Compound, Space group, Theory, Result
Fe13Ge3, Pm-3m, GGA-PBEsol, volume of the unit cell (16 atoms) 178.4 Å³
tetragonal CuAgY, "I4mm, no. 107", DFT-LDA, volume of the unit cell (6 atoms) 108.4 Å³; volume per atom 18.07 Å³
cubic Rh2P, "Fm-3m, no. 225", GGA-PBE, volume of the unit cell 172.5 Å³; number of atoms in the cell 12
beta-In2CdSe4, "I-4, no. 82", r2SCAN+rVV10, volume of the unit cell (14 atoms) 399.8 Å³; volume per atom 28.56 Å³
rhombohedral ordered Mg0.25Hg0.75Cl2, "R-3m, no. 166", r2SCAN+rVV10, volume of the unit cell (hexagonal axes) 889.9 Å³; number of atoms in the cell 36
tetragonal Au2MgCaBa, "I-4m2, no. 119", PET-OMAD-S (machine-learned potential), volume of the unit cell (Z = 2) 271.5 Å³
Sc5S6, C2/m, GGA-PBEsol, volume of the unit cell 401.8 Å³; number of formula units Z 2
trigonal Zr6C2B, "P-31m, no. 162", GGA-PBEsol, volume of the unit cell 156.0 Å³; number of formula units Z 1
orthorhombic AgNa2RbSO, "Pmn21, no. 31", HSE, volume of the unit cell (12 atoms) 294.3 Å³
hexagonal TaHf2C2N, "P63mc, no. 186", r²SCAN, volume of the unit cell 281.0 Å³; number of formula units Z 4; volume per atom 11.71 Å³
zircon-type LuPO4, I41/amd, DFT-LDA, volume of the unit cell 267.3 Å³; number of atoms in the cell 24; volume per atom 11.14 Å³
orthorhombic AlZnON, "Pmc21, no. 26", r2SCAN+rVV10, volume of the unit cell 87.68 Å³; number of atoms in the cell 8; volume per atom 10.96 Å³